Computed values

| Formula | Space group | Functional | ρλ along the worst axis [×10⁻¹⁶ Ω m²] |
|---|---|---|---|
| Al₇Co₂Mg₃ | C2/c, No. 15 | r²SCAN | 30.7 |